{"formula": "orthorhombic lithium hydrogen selenide (LiHSe)", "sg": "Pmc2_1", "xc": "PET-OMAD-S+D3(BJ) (machine-learned potential)", "conventional cell volume [Å³]": 194.6, "number of atoms in the cell": 12, "volume per atom [Å³]": 16.22}
{"formula": "orthorhombic Ba4Cr2O7", "sg": "Cmce", "xc": "PBE+U", "conventional cell volume (Z = 4) [Å³]": 875.7}
{"formula": "scheelite-type rubidium periodate", "xc": "r²SCAN", "conventional cell volume (Z = 4) [Å³]": 457.2, "volume per atom [Å³]": 19.05}
{"formula": "orthorhombic copper selenate (CuSeO4)", "sg": "Cmcm", "xc": "GGA-PBEsol", "conventional cell volume [Å³]": 286.4, "number of formula units Z": 4, "volume per atom [Å³]": 11.93}